Ti2FeAu2 (space group I4/mmm) | r²SCAN | conventional cell volume: 157.2 Å³ | number of atoms in the cell: 10 | volume per atom: 15.72 Å³
tetragonal HfTe<sub>4</sub> (space group P4/mcc, tetragonal) | r²SCAN | volume of the unit cell (Z = 2): 322.4 Å³ | volume per atom: 32.24 Å³
hexagonal TiTaInC (space group P6<sub>3</sub>mc, hexagonal) | TM | conventional cell volume (8 atoms): 119.7 Å³
ZnS (space group P3m1) | HSE | volume of the conventional unit cell (Z = 22): 878.3 Å³ | volume per atom: 19.96 Å³
KReCl6 (space group Fm-3m) | SevenNet-0 (machine-learned potential) | conventional cell volume: 1350 Å³ | number of atoms in the cell: 32 | volume per atom: 42.18 Å³
tetragonal Sc<sub>2</sub>CoGa (space group P4/mmm, tetragonal) | GGA-PBEsol | cell volume V (Z = 1): 65.92 Å³
tetragonal ThPdBeSi<sub>2</sub> (space group I-4m2, tetragonal) | r²SCAN | conventional cell volume: 167.6 Å³ | number of atoms in the cell: 10
trigonal Ga<sub>2</sub>InB<sub>3</sub>N<sub>6</sub> (space group P3m1, trigonal) | GGA-PBE | volume of the conventional unit cell (Z = 1): 112.7 Å³
tetragonal Sb<sub>2</sub>S<sub>2</sub>Te (space group I4<sub>1</sub>md, tetragonal) | r²SCAN+D3(BJ) | volume of the conventional unit cell (20 atoms): 641.1 Å³
Zr2PdNi3Al2 (space group P3m1) | EAM (force field) | unit cell volume (Z = 1): 129.6 Å³
rhombohedral In<sub>2</sub>Al<sub>3</sub>NP<sub>4</sub> (space group R3m, rhombohedral) | HSE | unit cell volume (hexagonal axes): 607.4 Å³ | number of atoms in the cell: 30 | volume per atom: 20.25 Å³
rhombohedral TaNb<sub>5</sub>C<sub>6</sub> (space group R32, rhombohedral) | r²SCAN | unit-cell volume (hexagonal axes): 473.3 Å³ | number of formula units Z: 3
cubic NbSe<sub>2</sub> (space group Pa-3, cubic) | LDA | unit cell volume (Z = 4): 247.0 Å³ | volume per atom: 20.58 Å³
Ba4Mg2PtAuSn4 (space group Imm2) | SOGGA11 | cell volume V: 855.9 Å³ | number of formula units Z: 2
rhombohedral CuIrO<sub>2</sub> (space group R-3m, rhombohedral) | HSE | unit cell volume (hexagonal axes, Z = 3): 145.9 Å³
rhombohedral Pb<sub>3</sub>Be<sub>4</sub>S<sub>3</sub>Te<sub>4</sub> (space group R3m, rhombohedral) | r²SCAN | unit-cell volume (hexagonal axes, Z = 3): 1122 Å³
tetragonal ZrTiAgCu (space group P4mm, tetragonal) | PET-OMat-S (machine-learned potential) | cell volume (Z = 1): 69.36 Å³
rhombohedral ScPd<sub>4</sub>Ga<sub>2</sub>Al (space group R-3m, rhombohedral) | GGA-PBEsol | cell volume (hexagonal axes, Z = 3): 358.2 Å³
rhombohedral Al<sub>5</sub>P<sub>3</sub>AsSb (space group R3m, rhombohedral) | SOGGA | volume of the unit cell (hexagonal axes): 670.6 Å³ | number of formula units Z: 3 | volume per atom: 22.35 Å³
SiGe5 (space group I-4m2) | PET-OMAD-S (machine-learned potential) | unit cell volume: 266.8 Å³ | number of formula units Z: 2
tetragonal ordered Mg<sub>0.5</sub>Zn<sub>0.5</sub>SnAs<sub>2</sub> (space group I-4, tetragonal) | HSE12s+SOC | cell volume: 424.5 Å³ | number of atoms in the cell: 16 | volume per atom: 26.53 Å³
orthorhombic Sr<sub>2</sub>Rh<sub>3</sub>Ir<sub>2</sub>B<sub>4</sub> (space group Fmmm, orthorhombic) | r²SCAN | cell volume V: 631.4 Å³ | number of atoms in the cell: 44 | volume per atom: 14.35 Å³
rhombohedral Li<sub>2</sub>Mg<sub>2</sub>HgCd<sub>5</sub> (space group R-3m, rhombohedral) | r²SCAN | cell volume V (hexagonal axes): 602.1 Å³ | number of formula units Z: 3 | volume per atom: 20.07 Å³
tetragonal Au<sub>7</sub>Pt (space group I4/mmm, tetragonal) | HSE | cell volume V: 275.8 Å³ | number of formula units Z: 2
trirutile-type MgTa<sub>2</sub>O<sub>6</sub> | B3LYP | cell volume V (Z = 2): 209.3 Å³
CaSe3 (space group Pc) | MS-PBEl | volume of the unit cell (8 atoms): 218.1 Å³
tetragonal Mg<sub>4</sub>In<sub>14</sub>Sb<sub>17</sub> (space group I-4m2, tetragonal) | r²SCAN+rVV10 | cell volume V: 2370 Å³ | number of atoms in the cell: 70 | volume per atom: 33.86 Å³
Al6Sn5 (space group R-3c) | GGA-PBEsol | conventional cell volume (hexagonal axes, 66 atoms): 1629 Å³ | volume per atom: 24.68 Å³
tetragonal RhNiP (space group P4/nmm, tetragonal) | r²SCAN | volume of the unit cell (6 atoms): 71.08 Å³
rhombohedral NaAsS<sub>2</sub> (space group R-3, rhombohedral) | HSE | conventional cell volume (hexagonal axes, Z = 18): 1830 Å³
monoclinic Cs<sub>3</sub>K<sub>9</sub>In<sub>2</sub>As<sub>6</sub> (space group Pm, monoclinic) | PET-OMat-S (machine-learned potential) | cell volume: 731.3 Å³ | number of formula units Z: 1 | volume per atom: 36.57 Å³
CaPdSi (space group Pnma) | GGA-PBE | volume of the unit cell (Z = 4): 230.8 Å³